First-principles data

Calculations on Ba2ZnGe2O7 (P-421m) (at 300 K) with r2SCAN yield a κ_L ∥ a (within one 100 nm grain) of 1.6 W/mK, an intragranular κ_lat along the b axis (grain size 100 nm) of 1.6 W/mK and a lattice thermal conductivity along the c axis within a single 100 nm grain of 1.4 W/mK.
Calculations on a-B₂₇.₂Y₁₂.₈O₆₀ with r2SCAN+rVV10 (remark: a learned potential made the glass) yield a clamped-ion relative permittivity of 2.88 and a total static dielectric constant of 8.79.
Calculations on chromium dinitride (P6̄m2, #187) with r2SCAN yield an average longitudinal optical (LO) phonon energy of 84 meV.
With HSE06, we obtain for LaC₂BrO₆ (C2/c, #15) a calculated E_g of 4.97 eV.
With r2SCAN, we obtain for C15 ZrCo₂ (Fd3̄m, #227) a zirconium phonon band centre of 139 1/cm and a cobalt phonon band centre of 204 1/cm.
Calculations on GaAlP2 (Pmm2) with r2SCAN yield a lowest zone-center optical phonon frequency (negative if imaginary) of 83.41 1/cm, a κ_l,avg (300 K) of 40.78 W/mK and a Tr(κ_L)/3 at 300 K with zero isotopic mass variance of 41.86 W/mK.
With PBEsol+DMFT at 600 K with J = 0.41 eV and a fixed double counting, we obtain for Fe2ReAl (P4/mmm) (j: 0.41, double counting: fixed, bands: pbesol, kelvin: 600) a minimum of the magnetic-ion character at the VBM and at the CBM (DMFT, 0 if gapless or if the gap is set by a wide band) of 0.00 %.
With r2SCAN, we obtain for Alᵢ diffusion in fluorite-type calcium fluoride (+3 charge state) (remark: 2 of the search's elastic bands or relaxations gave no result, which could hide a lower path; this method missed its lab check) a three-dimensional diffusion barrier of 1.90 eV.
With r2SCAN, we obtain for Pr2(C2O4)(HPO3)2·4H2O (P-1) an average QTAIM atomic volume of Pr of 16.7 Å3, an average QTAIM atomic volume of H of 3.7 Å3, an average QTAIM atomic volume of C of 5.1 Å3, an average QTAIM atomic volume of P of 3.7 Å3 and an average QTAIM atomic volume of O of 17.5 Å3.
Calculations on CaNi₅Ga₂ (Immm, #71) with r2SCAN yield a hyperbolic window width of 0.00 eV and an average imaginary part of the interband relative permittivity (800–2500 nm) of 43.
Calculations on Sr₂CoAsN (P4/mmm, #123) with r2SCAN yield an optical dielectric constant (real part, 633 nm) of 6.3 and a dielectric loss factor ε″ at 633 nm wavelength of 7.1.
Calculations on Ba₂ErNpS₆ (P2₁/c, #14) with r2SCAN+rVV10 yield a Np-site m_spin magnitude (incl. SOC, excl. 4f moments) of 2.17 μB.